Calculated properties

Q: What does r2SCAN+rVV10 give for cubic Pt(111)/cubic Rb2Te(111), fit 2 (remark: this method failed a lab check: work of separation)?
A: The work of separation is 1.16 J/m².

Q: What does DFT (r2SCAN) give for SnNbHf (I4/mmm, #139)?
A: The volume is 21 Å³/atom.

Task: estimate the SG4 result for AlCu4Sc5 (P4/mmm, #123) (uniaxial ε_[100] = +4.5%, ε_⊥ = 0).
Answer: density of states within about 0.2 eV of the Fermi level 0.738 states/eV per atom, energy relative to the unstrained cell 12.78 meV/atom and uniaxial stress, positive in tension 5.265 GPa

Task: estimate the r2SCAN+rVV10 result for InTe2 (P-3m1).
Answer: net magnetic moment 0.0 μB/atom

Q: What does DFT (r2SCAN) give for Zr4Mg5Sc4 (I4/m, #87)?
A: The log moment slope with log volume is 1.25 and the hydrostatic bulk modulus is 56.1 GPa.

Task: estimate the DFT (r2SCAN) result for HgCu2Cs3F9 (P-3m1, #164).
Answer: sizes of spin moments (with spin-orbit coupling, Cu) 0.76 μB and net spin moment (with spin-orbit coupling) 1.99 μB per formula unit

Task: estimate the r2SCAN+rVV10 result for trigonal Mg3Sb2(0001)/GaSe(0001) [P-6m2].
Answer: work of separation 0.345 J/m², shortest distance across 2.94 Å and interface dipole -0.901 eV

Q: What does r2SCAN+rVV10 give for ZrNp3Tl3S8 (R-3m, #166)?
A: The electron mass (in the ab plane) is 0.36 m_e and the electron mass (along c) is 8.9 m_e.

Task: estimate the r2SCAN+rVV10 with HSE06 band edges result for rhombohedral GeSb2Te4(0001) with an orthorhombic GeS(100) overlayer.
Answer: valence offset (film less substrate) -0.45 eV

Task: estimate the DFT-PBEsol result for HgCd4S2Se3 (R3m).
Answer: shear modulus (Hill average) 15.93 GPa, Young's modulus (Hill average) 43.57 GPa, elastic constant C11 81.70 GPa, elastic constant C12 44.05 GPa and elastic constant C13 39.17 GPa

Task: estimate the DFT (r2SCAN) result for glassy Ni0.5W0.12B0.38 (remark: a learned potential made the glass; this method failed its lab check).
Answer: total thermal conductivity (100 K) 1.86 W/(m K), total thermal conductivity (150 K) 2.67 W/(m K), total thermal conductivity (200 K) 3.44 W/(m K), total thermal conductivity (250 K) 4.18 W/(m K), total thermal conductivity (400 K) 6.35 W/(m K) and total thermal conductivity (500 K) 7.78 W/(m K)

Task: estimate the DFT-PBEsol result for Li4RbCsSb2 (Pmm2, #25).
Answer: calculated band gap 0.8 eV